Simulation summary

At the r2SCAN with HSE06 band edges level, Na vacancy in NaSn2(PO4)3 (R-3c) (in the growth that favours it most) shows a defect formation energy E^f for a mid-gap Fermi level of 0.31 eV. According to r2SCAN with HSE06 band edges, the copper vacancy (VCu) in SrCuTeF (P4/nmm) (Δμ at the growth limit of lowest defect ΔHf) has a defect formation energy E^f for a mid-gap Fermi level of -0.72 eV. At the r2SCAN with HSE06 band edges level, a lithium interstitial defect (Li_i) in Si2(CN2)N2 (Aea2) (equilibrated with the crystal's decomposition phases) (remark: further charges may be stable) shows a defect formation energy E^f for a mid-gap Fermi level of 1.01 eV. At the r2SCAN with HSE06 band edges level, carbon on the oxygen site (CO) in rocksalt strontia (Fm-3m) (Δμ at the growth limit of lowest defect ΔHf) (remark: further charges may be stable) shows a defect formation energy E^f for a mid-gap Fermi level of 3.16 eV. At the r2SCAN with HSE06 band edges level, Li on Ca's site in Ca3Al2O6 (I4/mmm) (site 4e at 0 0 0.18, in the growth that favours it most) (remark: further charges may be stable) shows a defect formation energy E^f for a mid-gap Fermi level of 0.23 eV. According to r2SCAN with HSE06 band edges, sulfur on the oxygen site (SO) in Ca2(Se2O5)(SeO3) (P-1) (2i, frac. coords. 0.25 0.07 0.96, growth conditions minimizing the defect's E_form) (remark: further charges may be stable) has a defect formation energy E^f for a mid-gap Fermi level of 4.26 eV. At the r2SCAN with HSE06 band edges level, chlorine on the oxygen site (ClO) in Fr3Lu(PO4)2 (P-3m1) (2d (1/3, 2/3, z) with z = 0.87, growth limit where the defect's ΔHf is lowest) shows a defect formation energy E^f for a mid-gap Fermi level of 1.86 eV. According to r2SCAN with HSE06 band edges, antisite phosphorus on the aluminum sublattice (PAl) in Ca3Al2P4 (C2/c) (Δμ at the growth limit of lowest defect ΔHf) (remark: further charges may be stable) has a defect formation energy E^f for a mid-gap Fermi level of 1.57 eV. At the r2SCAN with HSE06 band edges level, carbon on the antimony site (CSb) in IrSb2 (P21/c) (4e (0.16, 0.64, 0.32), under optimal growth conditions for forming this defect) shows a defect formation energy E^f for a mid-gap Fermi level of 3.92 eV. At the r2SCAN with HSE06 band edges level, Eu on Y's site in Y3ONS2 (C2/m) (site 4i at 0.2 0 0.67, in the growth that favours it most) shows a defect formation energy E^f for a mid-gap Fermi level of 1.23 eV. At the r2SCAN+rVV10 with HSE06 band edges level, tin on the indium site (SnIn) in ZnIn2Se2S2 (P1) (under growth conditions most conducive to the defect, on the 1a site at (0.5, 0.49, 0.0)) (remark: further charges may be stable) shows a defect formation energy E^f for a mid-gap Fermi level of 0.34 eV. According to r2SCAN with HSE06 band edges, nitrogen on the oxygen site (NO) in Y3ScO6 (Ia-3) (Δμ at the growth limit of lowest defect ΔHf) (remark: further charges may be stable) has a defect formation energy E^f for a mid-gap Fermi level of 2.00 eV.